First-principles data

compound  space group  system  measured  method  result
In2Mg2Sr  No. 139  -  -  r2SCAN meta-GGA  lowest optical phonon at the zone centre (negative if imaginary) 57.64 cm⁻¹
ordered Sr0.5Ca0.5CuSb  No. 164  -  -  r2SCAN meta-GGA  bulk modulus 56 GPa
Pd3S  No. 63  -  Pd3S (Ama2): density = 9.58 g/cm³ (single crystal)  r2SCAN meta-GGA  shear modulus 42.4 GPa; Young's modulus 114 GPa; Poisson ratio 0.35; density 9.24 g/cm³; hydrostatic bulk modulus 107 GPa; universal anisotropy index 1.2
Fe2Ca11N10  No. 8  temperature: 300 K  -  r2SCAN meta-GGA  lattice thermal conductivity (a) 3.9 W/(m K); lattice thermal conductivity (b) 2.6 W/(m K); lattice thermal conductivity (c) 2.2 W/(m K)
Pd8V2Nb  No. 12  -  -  r2SCAN meta-GGA  resistivity times mean free path along worst axis 27.5 ×10⁻¹⁶ Ω m²
BaCaCo2Fe2O7  P1  -  -  r²SCAN+U  mean Bader basin volume (Ba) 25.0 Å³; mean Bader basin volume (Ca) 11.7 Å³; mean Bader basin volume (Co) 11.0 Å³; mean Bader basin volume (Fe) 9.5 Å³; mean Bader basin volume (O) 14.7 Å³
CdMg2O3  No. 9  -  -  r2SCAN meta-GGA  bulk modulus 118 GPa
BaGaAlTe4  P4/nbm  (100) surface, 16.8 Å film  -  BEEF-vdW  calculated smallest direct gap 1.303 eV
CoK2CsO2  No. 139  -  -  r2SCAN meta-GGA  field gradient Vzz (O) 0.53 ×10²¹ V/m²; field gradient's asymmetry (O) 0.00; quadrupole coupling size (O) 0.329 MHz; highest NQR line (O) 0.099 MHz
C24H24O2S6  P-1  -  -  r²SCAN+rVV10  elastic constant (C45) 3.6 GPa; elastic constant (C46) -0.6 GPa; elastic constant (C56) 0.9 GPa
Pt3SrBa7  No. 8  -  -  r²SCAN+rVV10  resistivity times mean free path along worst axis 64.3 ×10⁻¹⁶ Ω m²
Bi4SnLa5  No. 87  -  -  r²SCAN+rVV10  field gradient Vzz (Sn) 4.69 ×10²¹ V/m²; field gradient's asymmetry (Sn) 0.00; field gradient Vzz (Bi) 2.33 ×10²¹ V/m²; field gradient's asymmetry (Bi) 0.23; quadrupole coupling size (Bi) 23.8 MHz; highest NQR line (Bi) 3.95 MHz